First-principles data

Task: estimate the AM05 result for Ti4WRu3 [P4/mmm].
Answer: unit-cell volume 115.2 Å³ and number of formula units Z 1